Computed values

Y8PtP3Se4 (R-3m, no. 166) by r2SCAN meta-GGA → density of states at the Fermi energy 0.58 per eV per atom
MgRh2Ga (P4/mmm, no. 123) by r2SCAN meta-GGA → imaginary part of the interband dielectric function at 3 eV 10, imaginary part of the interband dielectric function at 5 eV 4.7